{"compound": "Cs2TlAgBr6", "space_group": "Fm-3m", "method": "RPBE", "ΔEf [eV per atom]": -1.01}
{"compound": "RaIrCl6", "space_group": "C2/c", "method": "r2SCAN+rVV10", "ΔEf [eV per atom]": -1.56}
{"compound": "Ag3In2As3O12", "space_group": "C2/c, #15", "method": "DFT (r2SCAN)", "ΔEf [eV per atom]": -1.26}
{"compound": "CuSr2O2Se", "space_group": "P4/mmm, #123", "method": "DFT (r2SCAN)", "ΔEf [eV per atom]": -2.08}